DFT results

crystal	symmetry	theory	remark	net moment [μB/formula unit]
spinel Sc₂MnS₄	-	r2SCAN meta-GGA	-	0.00
rutile vanadium dioxide	P4₂/mnm	rSCAN	-	1.00
hexagonal VNb₃S₆	P6₃22	r2SCAN meta-GGA	the magnetic order is undecided	0.00
PbSb2O6-type manganese antimonate	-	r2SCAN meta-GGA	-	0.00
tetragonal sodium azide	I4/mcm	r2SCAN meta-GGA	-	0.00
tetragonal CoNb₄Si	I422	r2SCAN meta-GGA	-	0.00
rhombohedral Cr₄MgO₈	R-3m	DFT (PBEsol)	-	10.00
cubic Cu₄I₃Cl	P-43m	r2SCAN+rVV10	-	0.00
Cu8Sn	I4/mmm	DFT (PBEsol)	-	0.00
cubic AlNiCo₂	Fm-3m	HSE06 hybrid DFT	another spin order may be lower	3.02
orthorhombic HfSr₂S₄	Pbca	r2SCAN+rVV10	-	0.00
tetragonal Tc₄RbO₈	I4/m	r2SCAN meta-GGA	-	0.00
cubic MoRb₂Cl₆	Fm-3m	WC	-	2.00
rhombohedral Al₈Co₃KO₁₇	R3m	r2SCAN meta-GGA	-	0.00
orthorhombic SnPd₂K₂	Immm	r2SCAN meta-GGA	-	0.00
monoclinic CuAg₂F₆	P2₁/c	r2SCAN+U	-	0.00
CuAu2O4	Cmmm	r2SCAN meta-GGA	-	0.00
tetragonal ZrMnLi₂O₄	I-4m2	r2SCAN+U	-	0.00
monoclinic InMnPb₂Br₈	P2/m	r2SCAN+U+rVV10	-	0.00
Fe3CuAl4	I4/mmm	DFT (PBEsol)	-	0.68
monoclinic Au₂Cs₂Se₃	C2/c	r2SCAN+rVV10	-	0.00
WMoI2Br4	C2	r2SCAN+U	-	0.00
cubic InCuCoSc	F-43m	N12	doubtful	0.12
PdMn7	Fm-3m	PBEsol+SOC	doubtful: the cells may be in different spin or electronic states, so their differences needn't come from the stated change; another spin order may be lower	2.44